Computed values

r2SCAN run on LiNaO7S2 in P1, No. 1 finished: total magnetic moment per atom = 0.0 Bohr magnetons per atom
PBE linear response run on Mn2Se3 in P-3m1, No. 164, transition: Curie finished: Weiss temperature from linear-response exchange parameters = 406 K
r2SCAN run on Li3Ca4Y2Al9 in R-3m finished: theoretical density = 2.61 g/cc, energy above the convex hull of competing phases = 32 meV per atom, cohesive energy Ec = 3.30 eV per atom, electronic density of states at the Fermi level N(EF) = 0.53 per eV per atom
HSE06 run on BMgO4Sb in Pnma, No. 62 finished: ε_inf = 3.21, frequency of the lowest Γ-point optical mode = 65 cm^-1, frequency of the highest optical mode at the Γ point (LO–TO splitting included) = 1408 cm^-1
r2SCAN run on ordered Cs0.75Li0.25F in C2/m, No. 12 finished: formation energy from the elements = -2.9 eV per atom
r2SCAN run on Cd2Cs in P4/nmm, No. 129 finished: formation energy from the elements = -0.1 eV per atom
PBEsol run on MoNTa in P4/nmm, No. 129 finished: resistivity of a square wire of width 8 nm at room temperature = 22.7 μΩ-cm
r2SCAN run on β-O5V2 finished: theoretical density = 3.71 g/cc, energy above the convex hull of competing phases = 24 meV per atom, cohesive energy Ec = 5.81 eV per atom [experimental value: O5V2 (Pmmn): cohesive energy 5.56 eV per atom; O5V2 (orthorhombic, Pmmn): density 3.35 g/cm³]
PBEsol run on AlMoC2 in P-6m2 finished: formation energy from the elements = 0.2 eV per atom
SevenNet-l3i5 (machine-learned potential) run on ordered Mg0.5Hg0.5S in P-4m2, No. 115, -2% biaxial strain in the (001) plane finished: strain energy = 2.842 meV per atom, ⟨σ∥⟩ (tension positive) = -0.924 GPa
non-SCC DFTB (tight binding) run on quartz (O2Si) in P3_121, No. 152, +1.5% biaxial strain in the (0001) plane finished: strain energy = 1.294 meV per atom, ⟨σ∥⟩ (tension positive) = 1.082 GPa
HSE06 run on NaFeCrO5 in C2/c finished: HSE06 band gap = 1.79 eV